Computed values

When HfMoN2 in #187 is calculated with optB88-vdW, the unit cell volume is 43.45 Å³ and the number of atoms in the cell is 4.
We ran PET-OMat-S (machine-learned potential) on ZrN in P63/mmc and found that its unit cell volume is 50.55 Å³ and its number of atoms in the cell is 4.
When MgPtGe in #216 is calculated with r2SCAN, the unit cell volume is 220.3 Å³ and the number of formula units Z is 4.
When ZrTiGe2 in P4/mmm is calculated with r2SCAN, the unit cell volume is 75.98 Å³, the number of atoms in the cell is 4 and the volume per atom is 19.00 Å³.
We ran rSCAN on TlGa3Al2P6 in P3m1 (remark: doubtful: the cell isn't fully relaxed) and found that its unit cell volume (Z = 1) is 256.7 Å³.
We ran vdW-DF3-opt1 on Li3Nb2BiO9 in #164 and found that its unit cell volume (Z = 1) is 192.4 Å³.
When Ta4Ga2C in Pbam is calculated with r2SCAN+SOC, the unit cell volume is 219.8 Å³ and the number of atoms in the cell is 14.
We ran PBEsol on Cs2InBiI6 in #148 and found that its unit cell volume (hexagonal axes) is 1409 Å³ and its number of atoms in the cell is 30.
When RaSr2PdO5 in Immm is calculated with r2SCAN, the unit cell volume (18 atoms) is 282.0 Å³.
When HfTi3MoIr3 in #15 is calculated with MACE-MPA-0 (machine-learned potential), the unit cell volume is 502.7 Å³ and the number of atoms in the cell is 32.
We ran PBEsol on Nb4W5 in #12 and found that its unit cell volume (18 atoms) is 294.9 Å³ and its volume per atom is 16.38 Å³.
We ran PBEsol on Al5P3Bi2 in #160 and found that its unit cell volume (hexagonal axes) is 733.1 Å³, its number of atoms in the cell is 30 and its volume per atom is 24.44 Å³.
We ran MACE-MPA-0 (machine-learned potential) on LaB3O6 in #5 and found that its unit cell volume (Z = 2) is 245.8 Å³.
When PbZn3S4 in R3m is calculated with MACE-MPA-0 (machine-learned potential), the unit cell volume (hexagonal axes, Z = 3) is 557.5 Å³ and the volume per atom is 23.23 Å³.
We ran r2SCAN+rVV10 on B4O3N2 in Fmm2 and found that its unit cell volume (Z = 4) is 346.0 Å³ and its volume per atom is 9.610 Å³.
We ran PBEsol on Ti2ZnN in P63/mmc and found that its unit cell volume (Z = 2) is 102.0 Å³.